First-principles data

[r2SCAN meta-GGA] Sc4GeC2As (P-6m2): energy above hull = 85 meV/atom, cohesive energy = 5.63 eV/atom, states at Fermi level = 0.19 per eV per atom, unenhanced Sommerfeld coefficient = 3.52 mJ/(mol K²), density = 4.42 g/cm³
[r2SCAN meta-GGA] triclinic Ba13Ca2 (P-1, no. 2): cohesive energy = 2.05 eV/atom, states at Fermi level = 0.94 per eV per atom, unenhanced Sommerfeld coefficient = 33.3 mJ/(mol K²), density = 3.27 g/cm³
[PET-OMAD-S (machine-learned potential)] Al3BN2P2 (P-4m2): lowest optical phonon at the zone centre (negative if imaginary) = 156.2 cm⁻¹, mean linear thermal expansion coefficient at 300 K = 3.911 10⁻⁶/K, mean Grüneisen parameter at 300 K = 0.770, heat capacity at constant pressure at 300 K = 138.32 J/(mol K), entropy at 298.15 K = 108.56 J/(mol K)
[PBEsol+DMFT] CaCo4As2 (P42/mnm): electronic heat capacity coefficient γ = 38.766 mJ/(mol K²)
[r2SCAN meta-GGA] orthorhombic Fe3Sn2 (Pnma, no. 62): energy above hull = 89 meV/atom, cohesive energy = 4.01 eV/atom, states at Fermi level = 0.45 per eV per atom, unenhanced Sommerfeld coefficient = 5.25 mJ/(mol K²), density = 8.32 g/cm³, formation energy with spin-orbit coupling = 0.090 eV/atom
[PBEsol+DMFT] tetragonal VSiP (P4/nmm, no. 129): electronic heat capacity coefficient γ = 1.893 mJ/(mol K²)
[PBEsol+DMFT] tetragonal MoMnAs (P4/nmm, no. 129): electronic heat capacity coefficient γ = 4.881 mJ/(mol K²)
[r2SCAN meta-GGA] tetragonal Hf2NiZnN (P4/nmm, no. 129): energy above hull = 93 meV/atom, cohesive energy = 5.67 eV/atom, states at Fermi level = 0.36 per eV per atom, unenhanced Sommerfeld coefficient = 4.20 mJ/(mol K²), density = 11.95 g/cm³, formation energy with spin-orbit coupling = -0.938 eV/atom
[r2SCAN meta-GGA] hexagonal Y2ScAl6 (P6/mmm, no. 191): energy above hull = 58 meV/atom, cohesive energy = 4.26 eV/atom, states at Fermi level = 0.38 per eV per atom, unenhanced Sommerfeld coefficient = 8.01 mJ/(mol K²), density = 3.53 g/cm³
[r2SCAN meta-GGA] SrNiAu11 (C2/m): energy above hull = 24 meV/atom, cohesive energy = 3.59 eV/atom, states at Fermi level = 0.32 per eV per atom, unenhanced Sommerfeld coefficient = 9.8 mJ/(mol K²), density = 15.75 g/cm³, formation energy with spin-orbit coupling = -0.200 eV/atom
[r2SCAN meta-GGA] monoclinic Ca3Au4Ga7 (C2/m, no. 12): energy above hull = 23 meV/atom, cohesive energy = 3.42 eV/atom, states at Fermi level = 0.33 per eV per atom, unenhanced Sommerfeld coefficient = 10.9 mJ/(mol K²), density = 8.47 g/cm³, formation energy with spin-orbit coupling = -0.593 eV/atom
[r2SCAN meta-GGA] cubic Cr6RuSi (Pm-3, no. 200): energy above hull = 209 meV/atom, cohesive energy = 3.95 eV/atom, states at Fermi level = 0.20 per eV per atom, unenhanced Sommerfeld coefficient = 3.68 mJ/(mol K²), density = 7.29 g/cm³
[PBEsol+DMFT] orthorhombic BaCuSO (Pmmm, no. 47), uniaxial [001] strain of -1.5%: electronic heat capacity coefficient γ = 4.392 mJ/(mol K²)
[PBEsol+DMFT] tetragonal CaRhPtGa2 (100) (P4/nmm, no. 129), thickness t = 4.2 Å: electronic heat capacity coefficient γ = 8.205 mJ/(mol K²)
[r2SCAN meta-GGA] orthorhombic MoO3 (Pna21, no. 33): isochoric heat capacity (50 K) = 10.8 J/(mol K), isochoric heat capacity (100 K) = 30.4 J/(mol K), isochoric heat capacity (200 K) = 57.6 J/(mol K), isochoric heat capacity (298 K) = 72.0 J/(mol K), isochoric heat capacity (600 K) = 90.0 J/(mol K), isochoric heat capacity (1000 K) = 96.0 J/(mol K); vs lab value: MoO3 (orthorhombic, Pnma): heat capacity = 75 J/(mol K) (298 K)
[r2SCAN meta-GGA] berlinite-type BPO4: vibrational entropy (50 K) = 2.4 J/(mol K), vibrational entropy (100 K) = 12.0 J/(mol K), vibrational entropy (200 K) = 37.8 J/(mol K), vibrational entropy (298 K) = 64.2 J/(mol K), vibrational entropy (600 K) = 133.8 J/(mol K), vibrational entropy (1000 K) = 199.8 J/(mol K)
[PBEsol+DMFT] cubic BaMoO3, uniaxial [111] strain of -3%: electronic heat capacity coefficient γ = 8.015 mJ/(mol K²)
[r2SCAN meta-GGA] Mg4Pt5Sb4 (R3m): energy above hull = 73 meV/atom, cohesive energy = 4.19 eV/atom, states at Fermi level = 0.37 per eV per atom, unenhanced Sommerfeld coefficient = 11.4 mJ/(mol K²), density = 10.06 g/cm³, formation energy with spin-orbit coupling = -0.659 eV/atom
[r2SCAN meta-GGA] trigonal KMnTc2O8 (P-3m1, no. 164): energy above hull = 115 meV/atom, cohesive energy = 5.01 eV/atom, states at Fermi level = 0.42 per eV per atom, unenhanced Sommerfeld coefficient = 11.8 mJ/(mol K²), density = 3.44 g/cm³
[r2SCAN meta-GGA] PtGa2 with 2/14 of the Ga sublattice occupied by Al: volume change on forming from the elements = -1.22 %, heat of formation = -0.681 eV/atom, energy above competing phases = 0.00064 eV/atom
[r2SCAN+rVV10] K4BeP2 (R-3m): vibrational entropy (50 K) = 37.8 J/(mol K), vibrational entropy (100 K) = 102.9 J/(mol K), vibrational entropy (200 K) = 196.0 J/(mol K), vibrational entropy (298 K) = 257.6 J/(mol K), vibrational entropy (600 K) = 373.1 J/(mol K), vibrational entropy (1000 K) = 460.6 J/(mol K)
[PBEsol+DMFT] rhombohedral NiAgSn6 (R-3, no. 148): electronic heat capacity coefficient γ = 7.960 mJ/(mol K²)
[r2SCAN meta-GGA] monoclinic Hf(SeO3)2 (P21/c, no. 14): vibrational entropy (50 K) = 27.0 J/(mol K), vibrational entropy (100 K) = 70.2 J/(mol K), vibrational entropy (200 K) = 148.5 J/(mol K), vibrational entropy (298 K) = 210.6 J/(mol K), vibrational entropy (600 K) = 342.9 J/(mol K), vibrational entropy (1000 K) = 451.8 J/(mol K)
[r2SCAN+rVV10] orthorhombic LaFeC (Fmmm, no. 69): energy above hull = 104 meV/atom, cohesive energy = 5.72 eV/atom, states at Fermi level = 0.34 per eV per atom, unenhanced Sommerfeld coefficient = 2.43 mJ/(mol K²), density = 6.82 g/cm³